DFT results

With DFT-r2SCAN, we obtain for ordered Mg0.5Hg0.5SiP2 in I-4 a calculated direct band gap of 1.84 eV and a calculated Eg^SOC of 1.79 eV.
With DFT (LDA), we obtain for Cu3Au-type Pt3Ti a lowest Γ-point phonon frequency excluding acoustic modes (imaginary reported as negative) of 106.7 cm-1.
With DFT-r2SCAN, we obtain for Rh5HfSi in P4/mmm a formation enthalpy of -0.70 eV/atom.
Calculations on AgErBaSe3 in Cmcm with r2SCAN+rVV10 yield a vib. free energy (50 K) of 20 meV/atom, a vib. free energy (100 K) of 13 meV/atom, a vib. free energy (200 K) of -14 meV/atom, a vib. free energy (298 K) of -53 meV/atom, a vib. free energy (600 K) of -217 meV/atom and a vib. free energy (1000 K) of -495 meV/atom.
Calculations on Al3Co in P6_3/mmc (uniaxially strained by +2.25% along [0001]) with DFT-HSE06 yield a volume of 13.9 A^3/atom.
With DFT-HSE06, we obtain for ordered Mg0.2Zn0.8O in P3m1 a magnetic moment per atom of 0.00 Bohr magnetons per atom.
Calculations on RbHgIrCl6 in P312 with r2SCAN+rVV10 yield a calculated direct band gap of 2.58 eV and a calculated Eg^SOC of 2.18 eV.
With DFT-r2SCAN, we obtain for Pt9RhLa2 in Cmmm an interband ε2 averaged over 800–2500 nm of 48.
Calculations on ordered La2BiSe0.5S0.5 in Imma with r2SCAN+rVV10 yield a ρ × λ (worst axis) of 33.6 ×10⁻¹⁶ Ω m².
Calculations on Ni6CrTa in Pmm2 with DFT-r2SCAN yield a magnitude of the Cr spin magnetic moment with spin-orbit coupling of 2.53 μ_B.
Calculations on the tetragonal YSi2 (103)/pyroxene-type BiGaO3 (001) interface with r2SCAN+rVV10 yield a minimum distance across the interface d_min of 1.65 Å and an interfacial dipole shift of -0.63 eV.
Calculations on Cu2HgGeSe3Te in Aem2 with DFT-r2SCAN yield a D_calc of 6.466 g/cc, a mean nearest-neighbor separation of 2.465 Å, a unit-cell edge length a of 8.354 Å, a lattice parameter b of 8.324 Å and a lattice parameter c of 11.30 Å.
With DFT-r2SCAN, we obtain for Sn2RhZr6 in P-62m an average net Bader charge per Zr atom of 1.00 e, an average net Bader charge per Rh atom of -2.46 e and an average net Bader charge per Sn atom of -1.76 e.
Calculations on BN in Fmm2 with GW (G₀W₀@HSE06) yield a calculated band gap Eg of 5.42 eV. In experiments on BN (hexagonal, P63/mmc), the band gap is 6.4 eV (approximate).
Calculations on RbMnHP3O10 in C2 with r2SCAN+U shifted to the HSE06 gap yield a threshold energy for direct absorption of 1 per micrometer of 3.24 eV, a calculated onset–gap separation (E_onset − E_gap) of 0.39 eV, a threshold energy for direct absorption of 10 per micrometer of 6.58 eV, an absorption coefficient at 589 nm from direct transitions of 0.00 per μm and a photovoltaic efficiency limit of a 0.5 μm film from direct optical transitions of 2.9 %.
With DFT-r2SCAN, we obtain for MnCrB2 in Amm2 an elastic constant C11 of 531 GPa, an elastic constant C12 of 138 GPa, an elastic constant C13 of 109 GPa, an elastic constant C22 of 474 GPa, an elastic constant C23 of 134 GPa and an elastic constant C33 of 560 GPa.
With DFT-r2SCAN, we obtain for Ga4Au4Mg3 in Immm a density of states at the Fermi level of 0.31 per eV per atom.
Calculations on C10H10N2O3 in P-1 with r2SCAN+rVV10 yield an average net Bader charge per C atom of 0.33 e, an average net Bader charge per H atom of 0.32 e, an average net Bader charge per O atom of -1.27 e and an average net Bader charge per N atom of -1.35 e.
Calculations on the Mn 2p XPS peak of Pd5Mn3 in Cmmm (reference: ferromagnetic MnP, in space group 62) with DFT-r2SCAN yield a BE relative to EF of 639.18 eV, a core-level binding energy shift of 0.48 eV, a core-level shift in the initial-state approximation of -0.59 eV and a screening correction to the initial-state core-level shift of 1.07 eV.
Calculations on ZnHfO3 in R3c (-0.75% uniaxial strain along [1-100]) with DFT-r2SCAN yield a unit-cell edge length a of 5.256 Å, a lattice parameter c of 14.36 Å, a D_calc of 8.421 g/cc, a mean nearest-neighbor separation of 1.999 Å, a minimum distance from Zn to its nearest neighbors of 1.985 Å and a longest Zn bond length in the first coordination shell of 1.993 Å.
Calculations on PuLi7O6 in R3 with DFT-r2SCAN yield a volume magnetization μ0M of 0.25 T.
Calculations on Ti3Rh5 on GaN(10-10) with DFT-r2SCAN yield an interfacial energy of 0.78 J/m².
With r2SCAN+rVV10 with HSE06 band edges, we obtain for C_As in AlK3As2 in P-1 (Wyckoff position 2i (0.37, 0.28, 0.65), at the chemical potential limit that most favours the defect) (remark: further charges may be stable) a formation energy with the Fermi level at midgap of 2.80 eV.
With PET-OMAD-S (machine-learned potential), we obtain for Hf2ScN3 in P-3m1 an isotropic shear modulus μ (Hill approximation) of 168.3 GPa, a Young's modulus E in the Hill approximation of 407.1 GPa, an elastic tensor component C11 of 451.0 GPa, an elastic tensor component C12 of 114.2 GPa, an elastic tensor component C13 of 138.6 GPa and an elastic tensor component C33 of 420.4 GPa.
With r2SCAN+rVV10, we obtain for P63/mmc Co(10-10) on R-3m KTbS2(10-11) a minimum distance across the interface d_min of 2.23 Å and an interfacial dipole shift of 1.98 eV.
With DFT-r2SCAN, we obtain for Rh2ZrSi2 in I4/mmm a C_abs/V of a small sphere in water (400–700 nm) of 19 μm²/μm³ and a C_abs/V of a small sphere in water (700–1350 nm) of 4.7 μm²/μm³.
Calculations on PaAg3F8 in I4/mmm with DFT-r2SCAN yield a valence-band separation Ev1 − Ev2 of 0.00 eV.
With DFT-HSE06, we obtain for CrPdAgO4 in Imma a calculated direct band gap of 1.57 eV.
Calculations on Ba4HF24P3 in P-1 with DFT-r2SCAN yield a valence-band separation Ev1 − Ev2 of 0.00 eV.
Calculations on V2FeSe4 in Cm with r2SCAN+U and HSE06 (remark: signs depend on the cell's orientation) yield a piezoelectric constant e11 of -0.35 C/m2, a piezoelectric constant e12 of -0.10 C/m2, a piezoelectric constant e13 of -0.09 C/m2, a piezoelectric constant e14 of 0.14 C/m2, a piezoelectric constant e15 of -0.28 C/m2 and a piezoelectric constant e16 of -0.34 C/m2.
With DFT-r2SCAN, we obtain for Rb3NpO4(OH)2·H2O in P21/c a calculated band gap Eg of 1.76 eV.
Calculations on Ga3RhY in Pm-3m with DFT-r2SCAN yield a shortest Rh–Ga bond length of 2.65 Å and a shortest Y–Ga bond length of 2.95 Å.